DFT results

formula  theory  remark  result
Si:Ga (N_Ga = 10^19.47 cm⁻³, T_growth = 900 °C)  Ours   (r2SCAN)  -  log10 of the p-type carrier density in 1/cm³ 19.47; supersaturation expressed as a chemical potential difference -0.258 eV
CuGaO2 with Mg impurities at 10^16 cm⁻³, obtained under growth conditions of T = 800 °C, anion share 0.25 and Cu share 0.5  Ours   (r2SCAN)  -  log10 of the p-type carrier density in 1/cm³ 18.70; log10(compensating charge concentration [cm^-3]) 12.77
GaSb–AlSb alloy (40% AlSb) doped with Zn to 10^19.5 cm⁻³, grown at 700 °C, anion share 1 and a hydrogen partial pressure of 10^−3 bar, with a post-growth anneal at 350 °C  VASP (PBEsol with hybrid band edges)  -  log10 of the p-type carrier density in 1/cm³ 19.50; acceptor level EA 0.0198 eV; log₁₀(solubility/cm⁻³) 20.33; supersaturation expressed as a chemical potential difference -0.385 eV
SnS with K impurities at 10^18.8 cm⁻³, grown at 600 °C under conditions corresponding to 0.7 on a scale from anion-poor (0) to anion-rich (1)  Ours   (r2SCAN)  -  log10 of the p-type carrier density in 1/cm³ 20.09; acceptor level EA 0.00141 eV; log₁₀(solubility/cm⁻³) 19.90; supersaturation expressed as a chemical potential difference -0.212 eV
BAs–BP alloy (10% BP) doped with Be to 10^19.78 cm⁻³, grown at 900 °C, anion share 0.25 and a hydrogen partial pressure of 10^−3 bar, with a post-growth anneal at 575 °C  VASP (PBEsol with hybrid band edges)  -  log10 of the p-type carrier density in 1/cm³ 19.78; log₁₀(solubility/cm⁻³) 19.15; supersaturation expressed as a chemical potential difference 0.302 eV
MoTe2 with Ti impurities at 10^16.5 cm⁻³, grown at 725 °C under conditions corresponding to 1 on a scale from anion-poor (0) to anion-rich (1)  VASP (PBEsol with hybrid band edges)  -  log10 of the p-type carrier density in 1/cm³ 16.42; supersaturation expressed as a chemical potential difference -0.682 eV
crystal of WSe2 with niobium doping of 10^17.1 per cm³, thermally annealed at 425 °C following 1100 °C growth at anion share 0.3 under hydrogen at 10^−3.5 bar  VASP (PBEsol)  -  log10 of the p-type carrier density in 1/cm³ 17.02; acceptor level EA 0.0789 eV; log₁₀(solubility/cm⁻³) 21.23; supersaturation expressed as a chemical potential difference -1.73 eV
aluminum-doped 4H-SiC with a doping concentration of 10^18.9 cm⁻³, annealed at 1200 °C after growth at 2000 °C, an anion share of 0.5 and a hydrogen pressure of 10^−1 bar  HSE06 defect energies with PBEsol corrections in mass action  hydrogen from H2 or its compound with the anion, whichever gives it the lower chemical potential  log10 of the p-type carrier density in 1/cm³ 17.74; log10(compensating charge concentration [cm^-3]) 14.74; log₁₀(solubility/cm⁻³) 19.99; supersaturation expressed as a chemical potential difference -0.909 eV
ZnTe with 15% ZnSe, doped with 10^16.12 cm⁻³ Li, grown at 800 °C with anion share 0.9  VASP (PBEsol with hybrid band edges)  -  log10 of the p-type carrier density in 1/cm³ 16.88; log10(compensating charge concentration [cm^-3]) 14.34; log₁₀(solubility/cm⁻³) 20.63; supersaturation expressed as a chemical potential difference -0.993 eV
crystal of GaP with zinc doping of 10^18.8 per cm³, thermally annealed at 550 °C following 1000 °C growth at anion share 0.45 under hydrogen at 10^−1 bar  HSE (33% exact exchange) defect energies in mass action  -  log10 of the p-type carrier density in 1/cm³ 18.67; log10(compensating charge concentration [cm^-3]) 15.64
GaAs–GaP alloy (15% GaP) with germanium and tellurium doping levels of 10^18.85 and 10^18.8 cm⁻³, respectively, grown at 1000 °C (anion share 0.5, hydrogen pressure 10^−1 bar) and post-annealed at 475 °C  VASP (PBEsol)  -  log10 of the p-type carrier density in 1/cm³ 12.20; log₁₀(solubility/cm⁻³) 20.36; supersaturation expressed as a chemical potential difference -0.407 eV
Zn- and Te-doped GaSe (N_Zn = 10^18.1 cm⁻³, N_Te = 10^20.7 cm⁻³, T_growth = 900 °C, anion share = 1)  Ours   (r2SCAN)  -  log10 of the p-type carrier density in 1/cm³ 17.36; log10(compensating charge concentration [cm^-3]) 14.37; supersaturation expressed as a chemical potential difference -0.0845 eV
CuGaSe2 with Be impurities at 10^15 cm⁻³, obtained under growth conditions of T = 350 °C, anion share 1 and Cu share 0.9  HSE (33% exact exchange) defect energies with mass action  -  log10 of the p-type carrier density in 1/cm³ 17.61; log10(compensating charge concentration [cm^-3]) 12.51; supersaturation expressed as a chemical potential difference -0.654 eV
CdTe, doped with 10^17.75 cm⁻³ P, grown at 1000 °C with anion share 0.2  HSE (33% exact exchange) defect energies in mass action  -  log10 of the p-type carrier density in 1/cm³ 17.61; log10(compensating charge concentration [cm^-3]) 16.55; supersaturation expressed as a chemical potential difference -0.588 eV
crystal of Cu2O with calcium doping of 10^15 per cm³, thermally annealed at 700 °C following 840 °C growth at anion share 1 under hydrogen at 10^0 bar  VASP (PBEsol)  hydrogen from H2 or its compound with the anion, whichever gives it the lower chemical potential  log10 of the p-type carrier density in 1/cm³ 20.58
co-doped GeSi alloy (Si fraction 35%, Ga doping 10^20.12/cm³, Sn doping 10^20/cm³, growth temperature 750 °C)  HSE (25% exact exchange in Si, 33% in Ge) defect energies in mass action  -  log10 of the p-type carrier density in 1/cm³ 20.12; supersaturation expressed as a chemical potential difference -0.0771 eV
WS2 with Nb impurities at 10^20.7 cm⁻³, grown at 1100 °C under conditions corresponding to 0.7 on a scale from anion-poor (0) to anion-rich (1)  HSE06 defect energies with mass action  -  log10 of the p-type carrier density in 1/cm³ 20.70; supersaturation expressed as a chemical potential difference 0.0769 eV
GaAs, doped with 10^20.5 cm⁻³ Be, grown at 900 °C with anion share 0.7  VASP (PBEsol with hybrid band edges)  -  log10 of the p-type carrier density in 1/cm³ 20.26; supersaturation expressed as a chemical potential difference 0.00708 eV
CuI, doped with 10^15.1 cm⁻³ Na, grown at 200 °C with anion share 1  VASP (PBEsol with hybrid band edges)  -  log10 of the p-type carrier density in 1/cm³ 19.03; acceptor level EA 0.150 eV; log10(compensating charge concentration [cm^-3]) 16.09; supersaturation expressed as a chemical potential difference -0.0549 eV
CuBr with Li impurities at 10^18.3 cm⁻³, grown at 225 °C under conditions corresponding to 0.7 on a scale from anion-poor (0) to anion-rich (1)  VASP (PBEsol with hybrid band edges)  -  log10 of the p-type carrier density in 1/cm³ 15.31; log10(compensating charge concentration [cm^-3]) 19.42
Si_(1−x)Ge_x (x = 20%) doped with 10^19.5 cm⁻³ Ga and grown at 600 °C  HSE (25% exact exchange in Si, 33% in Ge) defect energies with mass action  -  log10 of the p-type carrier density in 1/cm³ 19.50; supersaturation expressed as a chemical potential difference 0.163 eV
ZnTe with As impurities at 10^20.2 cm⁻³, grown at 1000 °C under conditions corresponding to 0.25 on a scale from anion-poor (0) to anion-rich (1)  VASP (PBEsol)  -  log10 of the p-type carrier density in 1/cm³ 20.20; log10(compensating charge concentration [cm^-3]) 16.02; log₁₀(solubility/cm⁻³) 20.46; supersaturation expressed as a chemical potential difference -0.163 eV
GaAs doped to 10^16.4 cm⁻³ with carbon and heat-treated at 400 °C following growth at 600 °C in 10^−1 bar of hydrogen with the anion chemical potential a fraction 0.38 of the way from the anion-poor to the anion-rich limit  VASP (PBEsol)  -  log10 of the p-type carrier density in 1/cm³ 16.60; log₁₀(solubility/cm⁻³) 11.65; supersaturation expressed as a chemical potential difference 0.825 eV
GaAs with Zn impurities at 10^17.65 cm⁻³, grown at 500 °C under conditions corresponding to 1 on a scale from anion-poor (0) to anion-rich (1)  Ours   (r2SCAN)  -  log10 of the p-type carrier density in 1/cm³ 17.59; acceptor level EA 0.0222 eV; log₁₀(solubility/cm⁻³) 19.65; supersaturation expressed as a chemical potential difference -0.631 eV
Si:B (N_B = 10^19.35 cm⁻³, T_growth = 1200 °C)  VASP (PBEsol with hybrid band edges)  -  log10 of the p-type carrier density in 1/cm³ 19.35; log₁₀(solubility/cm⁻³) 19.95; supersaturation expressed as a chemical potential difference -0.299 eV
Ge, doped with 10^15.4 cm⁻³ Zn, grown at 700 °C  VASP (PBEsol)  -  log10 of the p-type carrier density in 1/cm³ 18.78; acceptor level EA 0.0184 eV; supersaturation expressed as a chemical potential difference -1.19 eV
ZnTe, doped with 10^15.8 cm⁻³ P, grown at 700 °C with anion share 0.3  VASP (PBEsol)  -  log10 of the p-type carrier density in 1/cm³ 17.65; log₁₀(solubility/cm⁻³) 19.87; supersaturation expressed as a chemical potential difference -1.18 eV
beryllium-doped GaAs containing 40 mol% GaP, with a dopant concentration of 10^17.9 cm⁻³, after growth in 10^0 bar of hydrogen at 1000 °C and anion share 0.5  VASP (PBEsol with hybrid band edges)  -  log10 of the p-type carrier density in 1/cm³ 17.83; acceptor level EA 0.0278 eV; supersaturation expressed as a chemical potential difference -1.07 eV
InSe:Cd (20% GaSe, [Cd] = 10^16.6 cm⁻³, growth temperature 500 °C, anion share 1)  Ours   (r2SCAN)  -  log10 of the p-type carrier density in 1/cm³ 16.56; log10(compensating charge concentration [cm^-3]) 12.59; supersaturation expressed as a chemical potential difference -0.00969 eV
GaAs with Zn impurities at 10^18.1 cm⁻³, grown at 675 °C under conditions corresponding to 0.5 on a scale from anion-poor (0) to anion-rich (1)  Ours   (r2SCAN)  -  log10 of the p-type carrier density in 1/cm³ 18.04; supersaturation expressed as a chemical potential difference -0.956 eV
boron-doped silicon with a dopant concentration of 10^18.8 cm⁻³, grown at 720 °C under a hydrogen partial pressure of 10^0 bar  VASP (PBEsol with hybrid band edges)  -  log10 of the p-type carrier density in 1/cm³ 18.80; log10(compensating charge concentration [cm^-3]) 13.13; log₁₀(solubility/cm⁻³) 18.83; supersaturation expressed as a chemical potential difference -0.0125 eV
InAs:Be (47% GaAs, [Be] = 10^19.3 cm⁻³, growth temperature 900 °C, anion share 0.6)  VASP (PBEsol with hybrid band edges)  -  log10 of the p-type carrier density in 1/cm³ 19.30; log10(compensating charge concentration [cm^-3]) 16.95; log₁₀(solubility/cm⁻³) 19.89; supersaturation expressed as a chemical potential difference -0.268 eV